Computed values

r2SCAN predicts that RbAuICl (space group R3m) has a static dielectric constant of 3.7.
r2SCAN+rVV10 with HSE06 band edges gives a S vacancy defect (VS) in Rb2S4SrTh (space group No. 10) (Wyckoff position 2m (0.26, 0, 0.7)) (remark: further charges may be stable) a unpaired electrons (charge +2) of 0.00, a unpaired electrons (charge +1) of 1 and a unpaired electrons (charge 0) of 0.00.
r2SCAN+rVV10 with HSE06 band edges predicts that Sc on the Sr site (ScSr) in P3ScSr3 (space group No. 14) (4e site (0.31, 0.74, 0.79)) (remark: further charges may be stable) has a unpaired electrons (charge +1) of 0.00 and a unpaired electrons (charge 0) of 1.
r2SCAN predicts that In5Mg (space group No. 12) has a colour CIELAB (L*) of 96, a colour CIELAB (a*) of 0.00, a colour CIELAB (b*) of 0.00 and a colour CIELAB (C*) of 0.00.
PBEsol gives Hf3Ga2 (space group P4/mbm) (+3% biaxial strain in the (001) plane) a volume of 18.8 Å³/atom.
r2SCAN predicts that Ba2ScTiS6 (space group R-3m) has a mean Bader charge (Ba) of 1.57 e, a mean Bader charge (Sc) of 1.82 e, a mean Bader charge (Ti) of 1.88 e and a mean Bader charge (S) of -1.14 e.
r2SCAN predicts that PtS2Sc6Se3 (space group No. 12) has a calculated band gap of 0.00 eV.
r2SCAN+U gives BiFeSc2O6 (space group R3) a bulk over shear modulus of 2.48, a longitudinal sound speed of 6.51 km/s, a transverse sound speed of 3.33 km/s, a mean sound speed of 3.74 km/s, a Debye temperature of 482 K and a minimum lattice thermal conductivity of 1.4 W/(m K).